Calculated properties

- PdSi(001)/Si(111) interface with P substituted for Si, 1.3×10¹⁴ per cm²: hybrid DFT (HSE06) (remark: a nearly equal site gives another shift; an idealized interface; the same calculation in r2SCAN failed its lab check) electron barrier change due to interface doping, Φ_Bn(doped) − Φ_Bn(clean) 0.05 eV
- C impurity on the Si site at the interface between C54-phase TiSi2(311) and Si(111), 1.3×10¹⁴ per cm²: DFT (r2SCAN) (remark: another sort of site lies lower; a lone dopant may differ; an idealized interface; this method failed its lab check) electron barrier change due to interface doping, Φ_Bn(doped) − Φ_Bn(clean) 0.05 eV
- N impurity on the Si site at the interface between C54-phase TiSi2(010) and Si(001), 1.35×10¹⁴ per cm²: hybrid DFT (HSE06) (remark: another sort of site lies lower; a nearly equal site gives another shift; an idealized interface; the same calculation in r2SCAN failed its lab check) electron barrier change due to interface doping, Φ_Bn(doped) − Φ_Bn(clean) 0.32 eV